First-principles data

When ordered Ta5Se0.5S1.5 (P4mm, no. 99) is calculated with r2SCAN+rVV10, the hyperbolic spectral bandwidth Δ(ħω) is 0.00 eV and the average interband contribution to Im(ε) in the 800–2500 nm range is 41. We ran DFT-r2SCAN on Zr4Ta3 (I4/mmm, no. 139) and found that its hyperbolic spectral bandwidth Δ(ħω) is 0.00 eV and its average interband contribution to Im(ε) in the 800–2500 nm range is 50. When CaMg4 (I4/m, no. 87) is calculated with DFT-r2SCAN, the hyperbolic spectral bandwidth Δ(ħω) is 0.00 eV and the average interband contribution to Im(ε) in the 800–2500 nm range is 59. When La5ScZn6 (Immm, no. 71) is calculated with DFT-r2SCAN, the hyperbolic spectral bandwidth Δ(ħω) is 0.00 eV and the average interband contribution to Im(ε) in the 800–2500 nm range is 36. We ran DFT-r2SCAN on Ti3CO3 (P21/m) and found that its hyperbolic spectral bandwidth Δ(ħω) is 0.48 eV and its average interband contribution to Im(ε) in the 800–2500 nm range is 21. We ran DFT-r2SCAN on SrAlSi (P-6m2, no. 187) and found that its hyperbolic spectral bandwidth Δ(ħω) is 0.12 eV and its average interband contribution to Im(ε) in the 800–2500 nm range is 7.7. When La2InBi5 (Cmmm) is calculated with r2SCAN+rVV10, the hyperbolic spectral bandwidth Δ(ħω) is 0.00 eV and the average interband contribution to Im(ε) in the 800–2500 nm range is 57. When Ta4AuC2S (P-6m2) is calculated with DFT-r2SCAN, the hyperbolic spectral bandwidth Δ(ħω) is 0.00 eV and the average interband contribution to Im(ε) in the 800–2500 nm range is 51. When Y4AlGe8 (Pmm2, no. 25) is calculated with DFT-r2SCAN, the hyperbolic spectral bandwidth Δ(ħω) is 0.00 eV and the average interband contribution to Im(ε) in the 800–2500 nm range is 54. When La2AuGa3Al4 (P-4m2) is calculated with DFT-r2SCAN, the hyperbolic spectral bandwidth Δ(ħω) is 0.00 eV and the average interband contribution to Im(ε) in the 800–2500 nm range is 48. We ran DFT-r2SCAN on La6CoPdPt2 (R3) and found that its hyperbolic spectral bandwidth Δ(ħω) is 0.00 eV and its average interband contribution to Im(ε) in the 800–2500 nm range is 38. We ran DFT-r2SCAN on Pd6In5Ga (Cmmm) and found that its hyperbolic spectral bandwidth Δ(ħω) is 0.00 eV and its average interband contribution to Im(ε) in the 800–2500 nm range is 22. We ran DFT-r2SCAN on Ca2Pd6BAs (Pmmn, no. 59) and found that its hyperbolic spectral bandwidth Δ(ħω) is 0.00 eV and its average interband contribution to Im(ε) in the 800–2500 nm range is 36. We ran DFT-r2SCAN on ZrPtZn11 (C2/m, no. 12) and found that its hyperbolic spectral bandwidth Δ(ħω) is 0.00 eV and its average interband contribution to Im(ε) in the 800–2500 nm range is 47. We ran DFT-r2SCAN on Sc2SnC MAX phase and found that its hyperbolic spectral bandwidth Δ(ħω) is 0.46 eV and its average interband contribution to Im(ε) in the 800–2500 nm range is 12. We ran DFT-r2SCAN on Sc2ZnAl3 (P63/mmc) and found that its hyperbolic spectral bandwidth Δ(ħω) is 0.00 eV and its average interband contribution to Im(ε) in the 800–2500 nm range is 33. When PdCuSn (I4mm, no. 107) is calculated with DFT-r2SCAN, the hyperbolic spectral bandwidth Δ(ħω) is 0.00 eV and the average interband contribution to Im(ε) in the 800–2500 nm range is 31. When Cu15Ga4Si (P4/mmm) is calculated with DFT-r2SCAN, the hyperbolic spectral bandwidth Δ(ħω) is 0.00 eV and the average interband contribution to Im(ε) in the 800–2500 nm range is 18. When Y2PdAu3Ga4 (P-4m2, no. 115) is calculated with DFT-r2SCAN, the hyperbolic spectral bandwidth Δ(ħω) is 0.00 eV and the average interband contribution to Im(ε) in the 800–2500 nm range is 30. When Hf3Al2 (P42/mnm, no. 136) is calculated with DFT-r2SCAN, the hyperbolic spectral bandwidth Δ(ħω) is 0.00 eV and the average interband contribution to Im(ε) in the 800–2500 nm range is 36.